When CdHg2Zn2S5 (I-4m2) is calculated with Stillinger-Weber (force field), the softest optical mode frequency at q = 0 (negative if unstable) is 44.23 cm⁻¹.
We ran r2SCAN+rVV10 on BaAu2Br8 (I422, #97) and found that its density of states effective mass for electrons is 1.3 m0, its effective density of states in the conduction band at 300 K is 3.9e+19 per cm³, its energy difference between the first and second conduction bands is 0.52 eV, its m_h* is 3.1 m0, its hole density-of-states effective mass is 6.2 m0 and its 300 K effective density of valence-band states N_V is 3.9e+20 per cm³.
We ran HSE06 on Ca3FeRhO6 (R-3c) and found that its calculated energy band gap is 2.8 eV.
We ran HSE06 on Na24LaEr7Br48 (P-1, #2) (remark: 4f levels left out) and found that its calculated energy band gap is 5.6 eV.
We ran r2SCAN on Zr4GeAs7 (Pm) and found that its 44 component of the elastic stiffness tensor in Voigt notation is 58.5 GPa, its 55 component of the elastic stiffness tensor in Voigt notation is 79.2 GPa, its 66 component of the elastic stiffness tensor in Voigt notation is 98.6 GPa, its 15 component of the elastic stiffness tensor in Voigt notation is 1.6 GPa, its 25 component of the elastic stiffness tensor in Voigt notation is 1.5 GPa and its 35 component of the elastic stiffness tensor in Voigt notation is -2.2 GPa.
When ScRuIr5SnB (Imm2, #44) is calculated with r2SCAN, the mass per unit volume is 15.85 g/cc, the energy above the convex hull of competing phases is 83 meV/atom, the cohesive energy (E_coh) is 6.59 eV per atom and the Fermi-level density of states is 0.45 per eV per atom.
When K2ZnSiO4 (Pca21, #29) is calculated with HSE06, the calculated energy band gap is 5.5 eV.
When BiMnSnO6 (Pc) is calculated with r2SCAN+U, the distance between the nearest manganese and oxygen atoms is 1.93 Å, the distance between the nearest tin and oxygen atoms is 2.03 Å and the distance between the nearest bismuth and oxygen atoms is 2.07 Å.
When PdAuSn8 (C222, #21) (superlattice with a 1 + 1 repeat) is calculated with r2SCAN, the Pd–neighbour distance averaged over the 8 closest atoms is 2.809 Å.
We ran HSE06 on AlP (I4/m) (at 1 GPa) (remark: doubtful: the cell isn't fully relaxed) and found that its density of states within about 0.2 eV of the Fermi energy is 0.327 states/eV per atom.
We ran r2SCAN on SrTiGeO5 (P21/c, #14) and found that its RMS atomic displacement (Sr, a axis, 298 K) is 0.099 Å, its root-mean-square displacement of strontium atoms along b at 298 K is 0.070 Å, its Sr c-axis RMS displacement at 298 K is 0.121 Å, its RMS atomic displacement (Ti, a axis, 298 K) is 0.073 Å, its root-mean-square displacement of titanium atoms along b at 298 K is 0.068 Å and its Ti c-axis RMS displacement at 298 K is 0.068 Å.
When H on O's site in ZnInGaO4 (R3m) (site 3a at 0 0 0.36) is calculated with HSE06 (remark: further charges may be stable), the (0/+) CTL above the VBM is 3.00 eV and the (0/+) CTL below the CBM is 0.03 eV.
We ran r2SCAN on Sc2Zr5Al (Amm2, #38) and found that its absorptive part of the interband relative permittivity at 0.5 eV is 90, its absorptive part of the interband relative permittivity at 0.75 eV is 64, its absorptive part of the interband relative permittivity at 1 eV is 49, its absorptive part of the interband relative permittivity at 1.25 eV is 40, its absorptive part of the interband relative permittivity at 1.5 eV is 30 and its absorptive part of the interband relative permittivity at 2 eV is 22.
When Sr2SbI (R-3m, #166) is calculated with r2SCAN+rVV10, the basal-plane hole effective mass is 1.4 m0 and the c-axis hole mass m_h,c is 2.2 m0.
When inverse perovskite Sr3PbO (-2% isotropic strain within the (110) plane) is calculated with r2SCAN, the mass per unit volume is 6.037 g/cc, the average nearest-neighbor distance ⟨d_NN⟩ is 2.757 Å, the distance from lead to the closest atom in its first coordination shell is 3.581 Å, the d_max from Pb to its first coordination shell is 3.686 Å and the strain along the (110) plane normal is 0.894 %.
We ran SCAN on KMnSe2 (I-4m2) (remark: doubtful: it includes the strain energy of another functional's geometry) and found that its heat of formation is -0.9 eV per atom.